Simulation summary

Within r²SCAN+rVV10, NaPuCl6 [Fm-3m] is found to have an E above hull of 140 meV atom⁻¹, an atomisation energy per atom of 3.36 eV atom⁻¹, a ρ of 2.73 g/cm3 and a spin-orbit-corrected formation energy per atom of -1.817 eV atom⁻¹.
Within r²SCAN, CuZn3O(PO4)2 [C2/m] is found to have an E above hull of 36 meV atom⁻¹, an atomisation energy per atom of 4.63 eV atom⁻¹ and a ρ of 4.66 g/cm3.
Within r²SCAN, Cs2Sb2OF10 [P2/c] is found to have an E above hull of 0.0 meV atom⁻¹, an atomisation energy per atom of 3.92 eV atom⁻¹, a ρ of 4.42 g/cm3 and a spin-orbit-corrected formation energy per atom of -2.705 eV atom⁻¹.
Experimentally, ZnAs2 (P21/c) has a density of 4.94 g/cm³ (monoclinic). monoclinic ZnAs2 was studied in r²SCAN, where its E above hull equals 0.0 meV atom⁻¹, its atomisation energy per atom equals 2.63 eV atom⁻¹ and its ρ equals 5.12 g/cm3.
NH4TlCl3 [P1] was studied in r²SCAN+rVV10, where its E above hull equals 19 meV atom⁻¹, its atomisation energy per atom equals 3.07 eV atom⁻¹, its ρ equals 3.44 g/cm3 and its spin-orbit-corrected formation energy per atom equals -0.790 eV atom⁻¹.
In the lab, CaF2 (Fm-3m) shows a cohesive energy of 370.6 kcal/mol, or 5.357 eV per atom. In the lab, CaF2 (cubic, Fm-3m) shows a density of 3.18 g/cm³ (293 K). CaF2 [Pnma] was studied in r²SCAN, where its E above hull equals 35 meV atom⁻¹, its atomisation energy per atom equals 5.49 eV atom⁻¹ and its ρ equals 3.52 g/cm3.
Within r²SCAN+U, Li2NiP4O12 [Cc] is found to have an E above hull of 21 meV atom⁻¹ and a ρ of 2.65 g/cm3.
Within r²SCAN+rVV10, RbPrS2 [R-3m] (remark: 4f levels left out) is found to have an E above hull of 0.0 meV atom⁻¹ and a ρ of 4.08 g/cm3.
Li2AmBr6 [P-31m] was studied in r²SCAN+rVV10, where its E above hull equals 44 meV atom⁻¹, its atomisation energy per atom equals 3.19 eV atom⁻¹, its ρ equals 4.86 g/cm3 and its spin-orbit-corrected formation energy per atom equals -1.577 eV atom⁻¹.
α-Tl2TeO3 [Pban] was studied in r²SCAN+rVV10, where its E above hull equals 0.0 meV atom⁻¹, its atomisation energy per atom equals 3.65 eV atom⁻¹, its ρ equals 8.27 g/cm3 and its spin-orbit-corrected formation energy per atom equals -0.959 eV atom⁻¹.
CsCeF6 [P42/m] was studied in r²SCAN, where its E above hull equals 101 meV atom⁻¹, its atomisation energy per atom equals 4.47 eV atom⁻¹ and its ρ equals 3.83 g/cm3.
C8H34Al2N6O16P4 [P-1] was studied in r²SCAN+rVV10, where its E above hull equals 52 meV atom⁻¹, its atomisation energy per atom equals 4.44 eV atom⁻¹ and its ρ equals 1.80 g/cm3.